ordered Rb<sub>0.5</sub>Cs<sub>2.5</sub>As (space group P3m1, No. 156) was studied in DFT-PBEsol, where its density equals 4.075 g/cm³, its mean distance to the nearest neighbour equals 3.599 Å, its lattice constant a equals 6.218 Å, its lattice constant c equals 10.95 Å and its mean distance from the Cs site to its first shell of neighbours equals 3.937 Å.